* C3H3BrN2 [P2_1/c]: r²SCAN+rVV10 ΔE_hull 301 meV per atom, cohesive energy (E_coh) 4.59 eV/atom, crystal density 2.22 g/cm^3
* indium sesquiselenide [R-3]: r²SCAN+rVV10 ΔE_hull 42 meV per atom, cohesive energy (E_coh) 3.31 eV/atom, crystal density 5.95 g/cm^3 [measured: In2Se3 (P63/mmc): density 5.67 g/cm³; In2Se3 (phase not stated): cohesive energy 3.05 eV per atom (heats of formation)]
* La2O2(CN2) [P-3m1]: DFT-r2SCAN ΔE_hull 0.0 meV per atom, cohesive energy (E_coh) 6.72 eV/atom, crystal density 4.99 g/cm^3
* LiPu(HF2)2F2 [P21/c]: DFT-r2SCAN ΔE_hull 94 meV per atom, cohesive energy (E_coh) 4.38 eV/atom, crystal density 5.26 g/cm^3, heat of formation with spin-orbit effects included -2.884 eV/atom
* IrAcNa2O6 [P2_1/c]: DFT-r2SCAN ΔE_hull 110 meV per atom, cohesive energy (E_coh) 4.73 eV/atom, crystal density 6.73 g/cm^3, heat of formation with spin-orbit effects included -1.755 eV/atom
* C16H14CuN8 [P2_1/c]: r²SCAN+rVV10 ΔE_hull 197 meV per atom, cohesive energy (E_coh) 5.08 eV/atom, crystal density 1.81 g/cm^3
* C11H4O3S2 [P2_1]: r²SCAN+rVV10 ΔE_hull 327 meV per atom, cohesive energy (E_coh) 5.54 eV/atom, crystal density 1.77 g/cm^3
* NaAuBr4·2H2O [Pnma]: r²SCAN+rVV10 ΔE_hull 0.0 meV per atom, cohesive energy (E_coh) 3.07 eV/atom, crystal density 4.43 g/cm^3, heat of formation with spin-orbit effects included -0.915 eV/atom
* Eu2ZnO2BrCl [I4mm]: DFT-r2SCAN ΔE_hull 104 meV per atom, cohesive energy (E_coh) 4.44 eV/atom, crystal density 6.56 g/cm^3
* TlLiO2 [I4_1/amd]: DFT-r2SCAN ΔE_hull 41 meV per atom, cohesive energy (E_coh) 3.57 eV/atom, crystal density 8.46 g/cm^3, heat of formation with spin-orbit effects included -1.214 eV/atom
* CrNa2KO4 [I222]: r²SCAN+U ΔE_hull 2 meV per atom, crystal density 2.83 g/cm^3
* Cu4Te5O12Cl4 [P4/n]: r²SCAN+U ΔE_hull 0.0 meV per atom, crystal density 4.91 g/cm^3, heat of formation with spin-orbit effects included -1.023 eV/atom
* C18H20N6O10 [C2]: r²SCAN+rVV10 ΔE_hull 353 meV per atom, cohesive energy (E_coh) 4.78 eV/atom, crystal density 1.62 g/cm^3
* BaPtCl4 [I-4m2]: r²SCAN+rVV10 ΔE_hull 77 meV per atom, cohesive energy (E_coh) 4.02 eV/atom, crystal density 4.21 g/cm^3, heat of formation with spin-orbit effects included -1.743 eV/atom
* Zn2Ba2As2O [P6_3/mmc]: DFT-r2SCAN ΔE_hull 0.0 meV per atom, cohesive energy (E_coh) 3.63 eV/atom, crystal density 5.82 g/cm^3
* CsZnF4 [C2/c]: DFT-r2SCAN ΔE_hull 17 meV per atom, cohesive energy (E_coh) 3.31 eV/atom, crystal density 4.64 g/cm^3